{"compound": "Ca3GaN3", "space_group": "P4/mmm", "method": "MACE-MPA-0 (machine-learned potential)", "cell volume (Z = 1) [Å³]": 115.4}